Simulation summary

compound, space group, method, result
Tl2TeI6, P2_1/c, r2SCAN+D3, cell volume 732.8 Å³; number of formula units Z 2
Ta2Nb2NiPd, P4mm, MACE-MPA-0 (machine-learned potential), cell volume (6 atoms) 98.29 Å³
Mg2OS, Cm, r2SCAN, cell volume 257.4 Å³; number of formula units Z 4
CaIrO3, Cmcm, r2SCAN, unit-cell volume 227.8 Å³; number of formula units Z 4
AgTe, P-3m1, r2SCAN+rVV10, unit cell volume (4 atoms) 109.4 Å³
RbK2MnH6, Fm-3m, r2SCAN, cell volume V (Z = 4) 620.0 Å³; volume per atom 15.50 Å³
Ga2Se2S, Imm2, r2SCAN+rVV10, unit-cell volume (Z = 2) 236.8 Å³
carlinite (Tl2S), -, r2SCAN+rVV10, unit-cell volume (hexagonal axes) 2337 Å³; number of formula units Z 27
MnMoBr4, P-42c, r2SCAN+U+rVV10, volume of the conventional unit cell 369.6 Å³; number of atoms in the cell 12; volume per atom 30.80 Å³
CuCd2InSe4, I-42m, r2SCAN+rVV10, unit cell volume 419.7 Å³; number of formula units Z 2
Nd2O2(O2), C2/m, r2SCAN, conventional cell volume 174.8 Å³; number of formula units Z 2
NbS, P-6m2, SCAN, unit cell volume 31.51 Å³; number of formula units Z 1